DFT results

DFT (r2SCAN) predicts that KAu(SO4)2 (C2/c) has an E_above_hull of 0.0 meV/atom, a cohesive energy per atom of 4.07 eV atom⁻¹, a D_calc of 4.22 g/cm3 and a SOC-corrected formation energy of -1.333 eV atom⁻¹.
r²SCAN+rVV10 predicts that Gd2H2I3Br (P3m1) has an E_above_hull of 4 meV/atom, a cohesive energy per atom of 3.86 eV atom⁻¹, a D_calc of 6.23 g/cm3 and a SOC-corrected formation energy of -1.461 eV atom⁻¹.